{"compound": "antifluorite magnesium germanide", "system": "substitutional As on the Ge site (AsGe), in the growth environment that most promotes this defect", "method": "r²SCAN with HSE06 band edges", "formation energy in the +1 charge state with the Fermi level at the valence band maximum [eV]": -0.27, "formation energy in the 0 charge state with the Fermi level at the valence band maximum [eV]": 0.23}
{"compound": "BaAu2(SO4)4", "space_group": "C2/m, no. 12", "system": "hole transport", "method": "HSE06 + SOC", "remark": "The holes are so heavy that they may hop rather than move in bands, which the calculation assumes", "S (300 K, doping 1e+18 cm⁻³) [μV K⁻¹]": 768, "S (300 K, doping 1e+19 cm⁻³) [μV K⁻¹]": 569, "S (300 K, doping 1e+20 cm⁻³) [μV K⁻¹]": 370, "S (300 K, doping 1e+21 cm⁻³) [μV K⁻¹]": 161}
{"compound": "Ta6CrPt", "space_group": "I4/mmm, no. 139", "method": "r²SCAN", "resistivity–mean free path product along the worst axis [×10⁻¹⁶ Ω m²]": 19.9}
{"compound": "UV3O10", "space_group": "P-1, no. 2", "method": "r²SCAN+U", "minimum V–O interatomic distance [angstrom]": 1.63, "minimum U–O interatomic distance [angstrom]": 1.77}
{"compound": "CrMnGaN", "space_group": "P-3m1, no. 164", "method": "r²SCAN", "Cr-3d N(EF) per eV per Cr atom": 1.00, "Mn-3d N(EF) per eV per Mn atom": 0.44, "Ga-4s N(EF) per eV per Ga atom": 0.041, "Ga-4p N(EF) per eV per Ga atom": 0.16, "N-2p N(EF) per eV per N atom": 0.13}
{"compound": "Rh4Zn3Ge", "space_group": "R-3m, no. 166", "method": "r²SCAN", "resistivity–mean free path product along the worst axis [×10⁻¹⁶ Ω m²]": 14.1}
{"compound": "tetragonal CaHBr(001) grown on tetragonal AgInTe2(110)", "method": "r²SCAN+rVV10", "W_sep [J/m^2]": 0.16, "minimum distance across the interface d_min [angstrom]": 3.64, "interface dipole (ID) [eV]": -0.02}
{"compound": "LaRuGe2", "space_group": "R-3m, no. 166", "method": "GGA-PBEsol", "remark": "without LO-TO splitting", "maximum zone-center phonon frequency (no LO-TO splitting) [cm⁻¹]": 227}
{"compound": "cubic BeS(110) on a cubic BAs(110) substrate", "method": "r²SCAN+rVV10 with HSE06 band edges", "hole barrier from BeS into BAs [eV]": -2.59, "electron barrier from BAs into BeS [eV]": -0.265}
{"compound": "In3WO7", "space_group": "P1, no. 1", "method": "r²SCAN+U", "45 component of the elastic stiffness tensor in Voigt notation [GPa]": -21.0, "46 component of the elastic stiffness tensor in Voigt notation [GPa]": 0.2, "56 component of the elastic stiffness tensor in Voigt notation [GPa]": -0.3}
{"compound": "ordered CaBr1.5Cl0.5", "space_group": "P-3m1, no. 164", "method": "r²SCAN+rVV10", "density-of-states mass of conduction electrons [m_0]": 1.9, "conduction-band effective DOS at room temperature [cm^-3]": 6.6e+19, "E_CB2 − E_CB1 [eV]": 0.00, "hole eff. mass [m_0]": 1.4, "mdh* [m_0]": 1.8, "effective density of states at the valence band edge at room temperature [cm^-3]": 6e+19}
{"compound": "YIr2Ga2", "space_group": "P4/nmm, no. 129", "system": "(102) slab", "method": "r²SCAN", "specific surface energy [J/m^2]": 1.62}
{"compound": "Sr2Cu3O4Cl2", "space_group": "I4/mmm, no. 139", "system": "(001) slab, a half-occupied layer of Cl termination above Sr, from the bulk band edges", "method": "r²SCAN", "surface EA [eV]": 4.82}
{"compound": "Ba2SrMg", "space_group": "P4/mmm, no. 123", "method": "r²SCAN", "B0 [GPa]": 12}
{"compound": "Ca3Ga11", "space_group": "Immm, no. 71", "method": "r²SCAN", "formation enthalpy [eV per atom]": -0.39}
{"compound": "Ba2Au4Zn3Ga", "space_group": "P-4m2, no. 115", "method": "r²SCAN", "11 component of the elastic stiffness tensor in Voigt notation [GPa]": 104, "12 component of the elastic stiffness tensor in Voigt notation [GPa]": 32.3, "13 component of the elastic stiffness tensor in Voigt notation [GPa]": 59.3, "33 component of the elastic stiffness tensor in Voigt notation [GPa]": 86.9, "44 component of the elastic stiffness tensor in Voigt notation [GPa]": 22.8, "66 component of the elastic stiffness tensor in Voigt notation [GPa]": 3.2}
{"compound": "B27-titanium monoboride", "system": "B(1s) photoemission peak, reference: ZrB2, in space group 191", "method": "r²SCAN", "Fermi-referenced EB [eV]": 186.45, "core-level shift [eV]": -1.45, "core-level shift excluding final-state screening [eV]": -1.22, "relaxation contribution to the binding energy shift [eV]": -0.23}
{"compound": "MgIr4B3", "space_group": "Pmmm", "method": "r²SCAN", "reflectivity at 450 nm [%]": 43, "reflectivity at 550 nm [%]": 39, "reflectivity at 633 nm [%]": 41, "reflectivity at 650 nm [%]": 42}
{"compound": "NaIrH2Cl8", "space_group": "C2/m, no. 12", "method": "r²SCAN+rVV10", "E_coh (SOC) [eV per atom]": 2.77}
{"compound": "WPtS2Se2", "space_group": "Cm, no. 8", "method": "r²SCAN+D3(BJ)", "density [g cm⁻³]": 8.231, "mean nearest-neighbour (NN) spacing [angstrom]": 2.406, "length of lattice vector a [angstrom]": 13.09, "b-axis length [angstrom]": 3.393, "cell length c [angstrom]": 6.102, "conventional unit cell angle β [°]": 116.5}
{"compound": "Rb2BaPbSb2", "space_group": "Pmc2_1, no. 26", "method": "r²SCAN+rVV10", "energy above the hull (EAH) [meV per atom]": 0.0, "cohesive energy per atom [eV per atom]": 2.83, "density [g cm⁻³]": 5.22, "SOC-corrected formation energy [eV per atom]": -0.733}
{"compound": "TiS", "space_group": "I41md", "method": "r²SCAN", "lowest zone-center optical phonon frequency (negative if imaginary) [cm⁻¹]": 210.7}
{"compound": "CdSO4·H2O", "space_group": "P2_1/c, no. 14", "method": "r²SCAN", "density-of-states mass of conduction electrons [m_0]": 0.52, "conduction-band effective DOS at room temperature [cm^-3]": 9.5e+18, "E_CB2 − E_CB1 [eV]": 1.74, "hole eff. mass [m_0]": 2.9, "mdh* [m_0]": 2.7, "effective density of states at the valence band edge at room temperature [cm^-3]": 1.1e+20}
{"compound": "Cs2Rb3SrBr6", "space_group": "C2/m, no. 12", "method": "r²SCAN+rVV10", "resistivity–mean free path product along the worst axis [×10⁻¹⁶ Ω m²]": 116}
{"compound": "CsNpO2(CO3)", "space_group": "P6_3/mmc, no. 194", "method": "r²SCAN+U", "average volume per atom [A^3/atom]": 17.3}
{"compound": "NaCl-type lithium bromide", "method": "r²SCAN", "B0 [GPa]": 28, "measured": "bulk modulus = 23.8 GPa"}
{"compound": "tetragonal MnPt(001) grown on cubic CsCl(110), lattice match 2", "method": "r²SCAN+rVV10", "minimum distance across the interface d_min [angstrom]": 2.63}
{"compound": "CsCl-type Mg0.5Hg0.5", "method": "Ziman's formula (on r²SCAN's electron-phonon coupling, with PBEsol's spin-orbit correction)", "temperature coefficient of the phonon-limited resistivity at room temperature (r2SCAN, with any spin-orbit correction) [% per K]": 0.341}
{"compound": "InGa2AlO6", "space_group": "R-3", "method": "MACE-MPA-0 (machine-learned potential)", "lowest zone-center optical phonon frequency (negative if imaginary) [cm⁻¹]": 102.8}
{"compound": "Hf4GeC2As", "space_group": "P-6m2, no. 187", "method": "r²SCAN", "average volume of hafnium atoms by Bader partitioning [Å^3]": 12.8, "average volume of germanium atoms by Bader partitioning [Å^3]": 24.0, "average volume of carbon atoms by Bader partitioning [Å^3]": 14.5, "average volume of arsenic atoms by Bader partitioning [Å^3]": 22.3}
{"compound": "La8NiRuRh2", "space_group": "P2/m, no. 10", "system": "99Ru Mössbauer effect", "method": "r²SCAN", "Ru isomer shift relative to Ru metal [mm/s]": 0.42, "nuclear quadrupole coupling constant of ruthenium [mm/s]": -0.38, "EFG Vzz (Ru) [×10²¹ V/m²]": -4.89, "(Vxx − Vyy)/Vzz at the Ru site": 0.94}
{"compound": "CuGe2SSe2", "space_group": "P3m1, no. 156", "method": "GGA-PBEsol", "density [g cm⁻³]": 6.007, "mean nearest-neighbour (NN) spacing [angstrom]": 2.600, "length of lattice vector a [angstrom]": 3.736, "cell length c [angstrom]": 18.24, "mean distance d_avg of the 6 nearest atoms from the Cu site [angstrom]": 2.556}